Calculated properties

| Formula | Space group | Case | Theory | Result |
|---|---|---|---|---|
| BiSn3Au4Ba2 | #115 | - | r²SCAN | bandwidth of hyperbolic dispersion 0.00 eV; average interband ε₂ between 800 and 2500 nm 33 |
| Al3Ga2P3As2 | #160 | -0.5% biaxial strain in the (0001) plane | GFN1-xTB (tight binding) | atomic volume 22 Å3/atom |